Simulation summary

1. CuLa$_2$Rh (Amm2, no. 38): r²SCAN states at the Fermi level 0.69 per eV per atom
2. IrZn$_6$ (Fm-3m, no. 225): r²SCAN states at the Fermi level 0.30 per eV per atom
3. ThFe2SiC (Cmcm): r²SCAN states at the Fermi level 0.14 per eV per atom
4. Al$_4$Ba$_2$GaSi$_3$ (P-4m2, no. 115): r²SCAN states at the Fermi level 0.32 per eV per atom